Task: estimate the PBEsol result for plutonium tribromide (P6_3/m) (remark: another spin order may be lower).
Answer: total magnetic moment per formula unit 5.0 μB

Q: What does r²SCAN give for K3LiNb4O12 (P4mm)?
A: The magnetic moment is 0.00 μB per formula unit.

Task: estimate the r²SCAN result for Rb16K7CrRh8Cl48 (P1) (remark: the magnetic order is undecided).
Answer: total spin moment per formula unit 3.00 μB

Q: What does r2SCAN+rVV10 give for BeSnN2 (Pmc2_1)?
A: The total spin moment is 0.00 μB/formula unit.

Task: estimate the r²SCAN result for Ba2CoHgO4 (P2/m) (remark: another spin order may be lower).
Answer: total spin moment 3.00 μB per formula unit

Task: estimate the PBE+U result for Cs2KVF7 (P4/mbm) (remark: another spin order may be lower).
Answer: total spin moment 1.00 μB/formula unit

Q: What does r²SCAN give for Fe3Ta2S8 (Pbam)?
A: The total spin moment per formula unit is 6.00 μB.

Task: estimate the r2SCAN+rVV10 result for Rh2Sb (Fm-3m).
Answer: magnetic moment 0.00 μB per formula unit

Q: What does r²SCAN give for BiSc2ZrO4 (P4/mmm)?
A: The net moment per formula unit is 0.00 μB.

Q: What does r2SCAN+rVV10 give for Na3ErCl6 (Pca2_1) (remark: 4f moments left out)?
A: The total magnetic moment per formula unit is 0.00 μB.

Task: estimate the PBE result for Be5P4N10 (P-4).
Answer: magnetic moment per formula unit 0.00 μB

Q: What does PBEsol give for RuRhCo3 (Cm) (remark: another spin order may be lower)?
A: The net moment per formula unit is 3.01 μB.

Q: What does r2SCAN+U give for CuAl3O6 (R-3) (remark: the magnetic order is undecided)?
A: The total spin moment is 2.0 μB per formula unit.

Q: What does r2SCAN+rVV10 give for AcPbBi2 (P4/mmm)?
A: The net moment per formula unit is 0.00 μB.

Q: What does r²SCAN give for Ca2Mg(BO3)2 (C2/m)?
A: The total magnetic moment per formula unit is 0.00 μB.

Q: What does r2SCAN+rVV10 give for Sr3Cu2O4Br2 (I4/mmm)?
A: The net moment is 0.00 μB/formula unit.

Q: What does PBE+U give for Pb2CrTaO6 (Fm-3m)?
A: The net moment is 0.00 μB/formula unit.

Task: estimate the PBE result for K3Tl3Cr2Se6 (P-62m).
Answer: total magnetic moment 0.00 μB per formula unit

Q: What does r2SCAN+rVV10 give for Fe4S3 (P63)?
A: The total magnetic moment per formula unit is 0.00 μB.

Q: What does revTPSS give for Mg5Rh2 (P63/mmc)?
A: The net magnetic moment is 0.00 μB/formula unit.

Q: What does SCAN give for CoCuAs (P4/nmm)?
A: The net moment per formula unit is 0.45 μB.

Task: estimate the PBE+U result for Sr2FeGaO5 (Fmmm).
Answer: magnetic moment 0.00 μB/formula unit

Task: estimate the r2SCAN+rVV10 result for Ta2NbCl7 (I4/mmm).
Answer: magnetic moment 0.00 μB/formula unit

Q: What does HSE06 give for SrZn7O8 (Cm)?
A: The total spin moment is 0.00 μB per formula unit.

Task: estimate the r2SCAN+rVV10 result for Ni2PdBr6 (P-3m1).
Answer: total spin moment per formula unit 0.00 μB

Q: What does HSEsol give for MnNi2 (Fd-3m) (remark: not the ground state)?
A: The net moment is 5.60 μB/formula unit.

Q: What does r²SCAN give for Li2SiAs2 (Fdd2)?
A: The magnetic moment is 0.00 μB per formula unit.

Task: estimate the PBE result for layered perovskite KLaTiO4.
Answer: magnetic moment 0.00 μB/formula unit

Task: estimate the r²SCAN result for ThCoP (Pnma).
Answer: net magnetic moment 0.00 μB per formula unit

Q: What does r²SCAN give for TaFeAl2 (P1)?
A: The net magnetic moment is 0.91 μB/formula unit.

Task: estimate the r2SCAN+rVV10 result for K2Ni(CO3)2 (R-3m).
Answer: total magnetic moment per formula unit 0.00 μB

Task: estimate the r²SCAN result for La3CuBeS6 (P6_3).
Answer: magnetic moment 0.00 μB/formula unit